Simulation summary

* UNiAs2 (P4/nmm): r²SCAN volume per atom 18.3 A^3/atom
* ordered Cd0.5Zn0.5Se (No. 156), H interstitial defect, under the most favorable growth conditions for the defect: r2SCAN+rVV10 with HSE06 band edges formation energy with the Fermi level at midgap 1.66 eV
* KTlTeF6 (No. 163): r²SCAN EFG V_zz (K) 1.87 ×10²¹ V/m², asymmetry parameter of the electric field gradient at K 0.00, abs(C_Q) for K 2.73 MHz, highest pure quadrupole resonance frequency of potassium 1.36 MHz, EFG V_zz (Tl) 5.50 ×10²¹ V/m², asymmetry parameter of the electric field gradient at Tl 0.00
* TlHSeO4 (P21/m): r²SCAN volume per atom 15.4 A^3/atom